DFT results

Q: What does r2SCAN with HSE06 band edges give for InGaP₂(110) covered by Ru (remark: this method failed a lab check: a barrier's change between two contacts on one III–V crystal; this method failed a lab check: a barrier's change between two nitrides or other such compounds on Si or Ge)?
A: The electron barrier is 0.51 eV and the hole barrier is 1.23 eV.

Q: What does r2SCAN+rVV10 shifted to the HSE06 gap give for Ga₅As₃Se₃ (space group Pmm2)?
A: The calculated onset above band gap is 0.52 eV, the onset of direct absorption at 10 per μm is 2.98 eV, the direct absorption at 589 nm is 2.1 per μm and the efficiency of an ideal solar cell 0.5 μm thick by direct absorption is 19.3 %.

Task: estimate the r2SCAN meta-GGA result for CaLa₂Ni₂ (space group P2/m).
Answer: density of states within about 0.4 eV of the Fermi level 0.832 states/eV per atom

Task: estimate the r2SCAN meta-GGA result for Zr2Pt2In (space group P42/mnm).
Answer: interband ε2 (3 eV) 16 and interband ε2 (5 eV) 11

Q: What does MACE-MPA-0 (machine-learned potential) give for Ti2Nb2CN3 (space group P4/mmm)?
A: The bulk modulus is 279 GPa.

Task: estimate the LDA (VWN) result for Ti2Rh2SbAs (space group P-4m2).
Answer: calculated band gap 0.72 eV

Task: estimate the r2SCAN with HSE06 band edges result for Zn-site Fe in 8H-zinc(II) sulfide (2b site (1/3, 2/3, 0.12), under the growth conditions most favorable for the defect).
Answer: formation energy with Fermi level at valence band top (charge +1) -0.85 eV, formation energy with Fermi level at valence band top (charge 0) 0.25 eV and formation energy with Fermi level at valence band top (charge -1) 3.13 eV

Task: estimate the r2SCAN meta-GGA result for LaYV₂O₈ (space group I4̄m2).
Answer: mean on site force constant (La) 227 N/m, mean on site force constant (Y) 167 N/m, mean on site force constant (V) 807 N/m and mean on site force constant (O) 233 N/m

Task: estimate the HSE06+SOC result for conduction-band electrons in BaS₃O₉ (space group P2₁) (remark: The electrons are so heavy that they may hop rather than move in bands, which the calculation assumes).
Answer: highest power factor over relaxation time (300 K) 3.8 ×10¹⁰ W/(m K² s), highest power factor over relaxation time (600 K) 3.0 ×10¹⁰ W/(m K² s) and highest power factor over relaxation time (900 K) 2.3 ×10¹⁰ W/(m K² s)

Q: What does r2SCAN+rVV10 with HSE06 band edges give for a film of SrHfO₃(001) on SrTiO₃(110), coincidence cell 2?
A: The valence offset (film less substrate) is -0.324 eV and the conduction offset (film less substrate) is 2.08 eV.

Q: What does HSE06 hybrid DFT give for Ta₃Br₇ (space group Cmce)?
A: The calculated band gap is 1.72 eV.

Task: estimate the r2SCAN shifted to the HSE06 gap result for bismuth orthophosphate (space group Pmn2₁).
Answer: refractive index at long wavelengths 1.96, electronic permittivity 3.85, refractive index at 589 nm 2.01, birefringence at long wavelengths 0.010, birefringence at 589 nm 0.006 and Abbe number 30

Task: estimate the r2SCAN+rVV10 result for C₁₀H₁₈Cl₂N₂O₄Zn (space group C2/c).
Answer: distance to the next valence band 0.00 eV

Q: What does r2SCAN meta-GGA give for the 193Ir Mössbauer spectrum of LaNiIrGa₂ (space group P4/nmm)?
A: The isomer shift against Ir metal (Ir) is 0.02 mm/s.

Task: estimate the GGA-PBEsol result for ZnCu₂GeSe₄ (space group I4̄).
Answer: reflectance at 589 nm 27.09 %, refractive index at 589 nm 2.892, extinction coefficient at 589 nm 0.848, refractive index at 193 nm 1.966 and extinction coefficient at 193 nm 2.214

Q: What does r2SCAN+U+rVV10 give for iron(III) oxychloride (space group Pmmn)?
A: The nearest neighbours (Fe–O) is 1.96 Å and the nearest neighbours (Fe–Cl) is 2.38 Å.